When Gd3AmS6 (P21/m) is calculated with r2SCAN, the net moment is 0.60 μB/atom.